SrYMgIn (P4mm, #99) was studied in r²SCAN, where its resistivity times mean free path along worst axis equals 60.9 ×10⁻¹⁶ Ω m² and its spin polarisation of current equals -1 %.
Within r²SCAN, Ag₄Zn₃Ga (P4/mmm, #123) is found to have a formation energy of 0.0 eV per atom.
Bi₂NiTiO₆ (P2₁/c, #14) was studied in r²SCAN+U, where its energy above hull equals 37 meV/atom, its density equals 8.59 g/cm³ and its formation energy with spin-orbit coupling equals -1.809 eV/atom.
Sc₂V₄Si₃C₃ (C2/c, #15) was studied in r²SCAN, where its permittivity at 633 nm (ε1) equals 0.82 and its permittivity at 633 nm (ε2) equals 18.
Within r²SCAN+rVV10, SiNOF₅ (P1, #1) is found to have a volume of 13 Å³ per atom.
Within r²SCAN with the coupling to phonons, Ta₃B₈ (Fmmm, #69) is found to have a Sommerfeld coefficient γ in r2SCAN of 5.46 mJ/(mol K²).
Within r²SCAN+rVV10, amorphous ZnO-MgO-Ga₂O₃ (molar ratio 83.8:11.5:4.7) (remark: a learned potential made the glass) is found to have an electronic dielectric constant of 3.98 and a static dielectric constant of 11.5.
Within HSE06, Pd₃FeZn₂ (P4/mmm, #123) is found to have a calculated band gap of 0.0 eV.
The (100) surface of NaBaTiTaO₆ (F-43m, #216) was studied in r²SCAN, where its surface energy equals 1.0 J/m².
Within HSE06, ScCd₃AlO₆ (R3m, #160) (P = 8 GPa) is found to have a calculated band gap of 2.1 eV.
Within PBEsol, the (001) surface of ordered FeAs₀.₅P₀.₅ (P2₁/m, #11) is found to have a surface energy of 1.8 J/m².
La5RuSi2 (Pbam) was studied in r²SCAN, where its interband ε2 (3 eV) equals 16 and its interband ε2 (5 eV) equals 8.7.
tetragonal ZrSiO₄(110) covered by hexagonal Ru(10-11) was studied in r²SCAN+rVV10, where its shortest distance across equals 2.04 Å and its interface dipole equals 0.09 eV.
RuIrNi4Si6 (Pmm2) was studied in PBEsol, where its formation energy equals -0.6 eV per atom.
Within r²SCAN+rVV10, tetragonal NdOBr(001) covered by cubic GeTe(100) is found to have a work of separation of 0.38 J/m², a shortest distance across of 3.29 Å and an interface dipole of 0.02 eV.
Within LAK, Eu (Im-3m, #229) is found to have an elastic constant C33 of 24.4 GPa, an elastic constant C44 of 19.4 GPa and an elastic constant C66 of 19.4 GPa.